r2SCAN predicts that Ra<sub>3</sub>In<sub>2</sub>O<sub>5</sub>Cl<sub>2</sub> (I4/mmm, No. 139) has a 298 K rms displacement ⟨u_c²⟩^(1/2) of chlorine atoms of 0.129 angstrom and a Cl RMS displacement ⊥ c at 298 K of 0.106 angstrom.

r2SCAN+U gives CrSnO(BO<sub>3</sub>) (Pnma, No. 62) a root-mean-square displacement of chromium atoms along a at 298 K of 0.066 angstrom, a root-mean-square displacement of chromium atoms along b at 298 K of 0.054 angstrom, a 298 K rms displacement ⟨u_c²⟩^(1/2) of chromium atoms of 0.061 angstrom, a root-mean-square displacement of tin atoms along a at 298 K of 0.081 angstrom, a root-mean-square displacement of tin atoms along b at 298 K of 0.079 angstrom and a 298 K rms displacement ⟨u_c²⟩^(1/2) of tin atoms of 0.071 angstrom.

r2SCAN+U gives chromium(III) tetraphosphate (P2<sub>1</sub>/c, No. 14) a root-mean-square displacement of oxygen atoms along a at 298 K of 0.090 angstrom, a root-mean-square displacement of oxygen atoms along b at 298 K of 0.091 angstrom and a 298 K rms displacement ⟨u_c²⟩^(1/2) of oxygen atoms of 0.094 angstrom.

r2SCAN predicts that MnFe7 (I4/mmm) has a 298 K rms displacement ⟨u_c²⟩^(1/2) of manganese atoms of 0.074 angstrom, a Mn RMS displacement ⊥ c at 298 K of 0.080 angstrom, a 298 K rms displacement ⟨u_c²⟩^(1/2) of iron atoms of 0.073 angstrom and a Fe RMS displacement ⊥ c at 298 K of 0.072 angstrom.

r2SCAN gives Sm2OS2 (P21/c) a root-mean-square displacement of samarium atoms along a at 298 K of 0.077 angstrom, a root-mean-square displacement of samarium atoms along b at 298 K of 0.076 angstrom, a 298 K rms displacement ⟨u_c²⟩^(1/2) of samarium atoms of 0.076 angstrom, a root-mean-square displacement of oxygen atoms along a at 298 K of 0.080 angstrom, a root-mean-square displacement of oxygen atoms along b at 298 K of 0.080 angstrom and a 298 K rms displacement ⟨u_c²⟩^(1/2) of oxygen atoms of 0.081 angstrom.

r2SCAN gives disodium calcium diphosphate (P-1, No. 2) a root-mean-square displacement of sodium atoms along a at 298 K of 0.127 angstrom, a root-mean-square displacement of sodium atoms along b at 298 K of 0.150 angstrom, a 298 K rms displacement ⟨u_c²⟩^(1/2) of sodium atoms of 0.140 angstrom, a root-mean-square displacement of calcium atoms along a at 298 K of 0.101 angstrom, a root-mean-square displacement of calcium atoms along b at 298 K of 0.087 angstrom and a 298 K rms displacement ⟨u_c²⟩^(1/2) of calcium atoms of 0.089 angstrom.

r2SCAN+U predicts that FePdSbO<sub>6</sub> (P-31c, No. 163) has a 298 K rms displacement ⟨u_c²⟩^(1/2) of iron atoms of 0.065 angstrom, a Fe RMS displacement ⊥ c at 298 K of 0.065 angstrom, a 298 K rms displacement ⟨u_c²⟩^(1/2) of palladium atoms of 0.055 angstrom, a Pd RMS displacement ⊥ c at 298 K of 0.047 angstrom, a 298 K rms displacement ⟨u_c²⟩^(1/2) of antimony atoms of 0.061 angstrom and a Sb RMS displacement ⊥ c at 298 K of 0.049 angstrom.

r2SCAN+U+rVV10 gives CoAl2Cl8 (C2/c) a root-mean-square displacement of cobalt atoms along a at 298 K of 0.154 angstrom, a root-mean-square displacement of cobalt atoms along b at 298 K of 0.152 angstrom, a 298 K rms displacement ⟨u_c²⟩^(1/2) of cobalt atoms of 0.119 angstrom, a root-mean-square displacement of aluminum atoms along a at 298 K of 0.143 angstrom, a root-mean-square displacement of aluminum atoms along b at 298 K of 0.154 angstrom and a 298 K rms displacement ⟨u_c²⟩^(1/2) of aluminum atoms of 0.120 angstrom.